Computed values

formula	symmetry	observed	functional	remark	result
wurtzite InN	P63mc	Debye temperature 660 K (wurtzite, calorimetric, calorimetry)	rev-vdW-DF2	-	longitudinal sound speed 5.39 km s⁻¹; transverse sound speed cT 2.79 km s⁻¹; Debye temperature TD 369 K
glassy 66.7SiO2·23.3B2O3·10P2O5	-	-	r2SCAN+rVV10	a learned potential made the glass	longitudinal speed of sound 4.88 km s⁻¹; shear sound velocity 2.95 km s⁻¹
epsilon-FeSi	P213, cubic	Debye temperature 680 K (B20, from elastic constants)	r²SCAN	-	longitudinal sound speed 7.73 km s⁻¹; transverse sound speed cT 4.61 km s⁻¹; Debye temperature TD 684 K
glassy Si0.94B0.06O1.09N0.587	-	-	r2SCAN+rVV10	a learned potential made the glass; the cells have voids	longitudinal speed of sound 7.46 km s⁻¹; shear sound velocity 4.33 km s⁻¹
Cu3Au-type HfRh3	-	Debye temperature 400 K (Cu3Au type, calorimetric, annealed 3 h at 1700 °C, low-temperature specific heat)	r²SCAN	-	longitudinal sound speed 5.50 km s⁻¹; transverse sound speed cT 3.05 km s⁻¹; Debye temperature TD 408 K